Calculations on Na2YAcF8 in I-4m2 with DFT-r2SCAN yield an average QTAIM atomic volume of Na of 8.6 Å3, an average QTAIM atomic volume of Y of 12.1 Å3, an average QTAIM atomic volume of Ac of 20.9 Å3 and an average QTAIM atomic volume of F of 15.6 Å3.
With r2SCAN+U, we obtain for ZnNiFeF6 in P42nm an average QTAIM atomic volume of Zn of 8.6 Å3, an average QTAIM atomic volume of Ni of 8.9 Å3, an average QTAIM atomic volume of Fe of 9.7 Å3 and an average QTAIM atomic volume of F of 12.9 Å3.
With r2SCAN+U+rVV10, we obtain for Fe₂HCl₆ in P1̄, triclinic an average QTAIM atomic volume of Fe of 12.6 Å3, an average QTAIM atomic volume of H of 3.4 Å3 and an average QTAIM atomic volume of Cl of 31.4 Å3.
With DFT-r2SCAN, we obtain for CaSb10O10S6 in C2/c an average QTAIM atomic volume of Ca of 11.8 Å3, an average QTAIM atomic volume of Sb of 22.8 Å3, an average QTAIM atomic volume of O of 14.2 Å3 and an average QTAIM atomic volume of S of 29.0 Å3.
Calculations on La₆Pt₃C in P2₁/c, monoclinic with DFT-r2SCAN yield an average QTAIM atomic volume of La of 25.6 Å3, an average QTAIM atomic volume of Pt of 35.9 Å3 and an average QTAIM atomic volume of C of 19.2 Å3.
Calculations on Sc2NiIrIn4 in Amm2 with DFT-r2SCAN yield an average QTAIM atomic volume of Sc of 12.6 Å3, an average QTAIM atomic volume of Ni of 18.0 Å3, an average QTAIM atomic volume of Ir of 26.2 Å3 and an average QTAIM atomic volume of In of 22.1 Å3.
Calculations on La₅Cu₂Ag₅ in C2/m, monoclinic with DFT-r2SCAN yield an average QTAIM atomic volume of La of 25.0 Å3, an average QTAIM atomic volume of Cu of 20.1 Å3 and an average QTAIM atomic volume of Ag of 29.0 Å3.
With r2SCAN+rVV10, we obtain for C₇H₈N₄ in P2₁2₁2, orthorhombic an average QTAIM atomic volume of C of 9.6 Å3, an average QTAIM atomic volume of H of 5.8 Å3 and an average QTAIM atomic volume of N of 13.8 Å3.
Calculations on Zn4Ta2O9 in Pbcn with DFT-r2SCAN yield an average QTAIM atomic volume of Zn of 8.8 Å3, an average QTAIM atomic volume of Ta of 9.4 Å3 and an average QTAIM atomic volume of O of 12.3 Å3.
With r2SCAN+rVV10, we obtain for Rb₃Ac₂PuS₆ in C2/m, monoclinic an average QTAIM atomic volume of Rb of 28.8 Å3, an average QTAIM atomic volume of Ac of 25.2 Å3, an average QTAIM atomic volume of Pu of 21.4 Å3 and an average QTAIM atomic volume of S of 35.9 Å3.
With DFT-r2SCAN, we obtain for TaMnCo in Imma, orthorhombic an average QTAIM atomic volume of Ta of 15.2 Å3, an average QTAIM atomic volume of Mn of 12.1 Å3 and an average QTAIM atomic volume of Co of 12.9 Å3.
With r2SCAN+U, we obtain for CuTiF₆ in P1̄, triclinic an average QTAIM atomic volume of Cu of 8.6 Å3, an average QTAIM atomic volume of Ti of 6.5 Å3 and an average QTAIM atomic volume of F of 14.3 Å3.
Calculations on CsPaOSe₂ in P2₁/m, monoclinic with r2SCAN+rVV10 yield an average QTAIM atomic volume of Cs of 38.4 Å3, an average QTAIM atomic volume of Pa of 19.9 Å3, an average QTAIM atomic volume of O of 19.1 Å3 and an average QTAIM atomic volume of Se of 39.7 Å3.
With DFT-r2SCAN, we obtain for Ti₄VFe in C2/m, monoclinic an average QTAIM atomic volume of Ti of 13.0 Å3, an average QTAIM atomic volume of V of 18.1 Å3 and an average QTAIM atomic volume of Fe of 21.4 Å3.
Calculations on MgMnP₂O₇ in P1̄, triclinic with r2SCAN+U yield an average QTAIM atomic volume of Mg of 5.2 Å3, an average QTAIM atomic volume of Mn of 11.0 Å3, an average QTAIM atomic volume of P of 2.8 Å3 and an average QTAIM atomic volume of O of 14.9 Å3.
With DFT-r2SCAN, we obtain for Li2AgSn2 in I41/amd an average QTAIM atomic volume of Li of 4.0 Å3, an average QTAIM atomic volume of Ag of 27.7 Å3 and an average QTAIM atomic volume of Sn of 34.8 Å3.
With DFT-r2SCAN, we obtain for BaCu₂Sn₂ in I4/mmm, tetragonal an average QTAIM atomic volume of Ba of 26.8 Å3, an average QTAIM atomic volume of Cu of 18.1 Å3 and an average QTAIM atomic volume of Sn of 28.3 Å3.
With DFT-r2SCAN, we obtain for Y3Ni2Rh4 in P-1 an average QTAIM atomic volume of Y of 14.5 Å3, an average QTAIM atomic volume of Ni of 14.6 Å3 and an average QTAIM atomic volume of Rh of 19.5 Å3.
With r2SCAN+rVV10, we obtain for Tb₃NTe₃ in P2₁/c, monoclinic an average QTAIM atomic volume of Tb of 17.7 Å3, an average QTAIM atomic volume of N of 16.2 Å3 and an average QTAIM atomic volume of Te of 42.8 Å3.
With r2SCAN+rVV10, we obtain for EuAl₂Te₄ in P4/nbm, tetragonal an average QTAIM atomic volume of Eu of 23.2 Å3, an average QTAIM atomic volume of Al of 8.0 Å3 and an average QTAIM atomic volume of Te of 45.8 Å3.
With r2SCAN+U, we obtain for Sr2FeSbO6 in P21/c an average QTAIM atomic volume of Sr of 15.7 Å3, an average QTAIM atomic volume of Fe of 7.4 Å3, an average QTAIM atomic volume of Sb of 8.6 Å3 and an average QTAIM atomic volume of O of 12.9 Å3.
Calculations on RbBaHgBr5 in C2/c with r2SCAN+rVV10 yield an average QTAIM atomic volume of Rb of 30.8 Å3, an average QTAIM atomic volume of Ba of 28.7 Å3, an average QTAIM atomic volume of Hg of 26.7 Å3 and an average QTAIM atomic volume of Br of 44.8 Å3.
Calculations on VRuRhGa in P4mm with DFT-r2SCAN yield an average QTAIM atomic volume of V of 9.3 Å3, an average QTAIM atomic volume of Ru of 16.8 Å3, an average QTAIM atomic volume of Rh of 16.9 Å3 and an average QTAIM atomic volume of Ga of 11.1 Å3.
Calculations on Y₂Ru₂Zn in Immm, orthorhombic with DFT-r2SCAN yield an average QTAIM atomic volume of Y of 15.9 Å3, an average QTAIM atomic volume of Ru of 25.0 Å3 and an average QTAIM atomic volume of Zn of 17.9 Å3.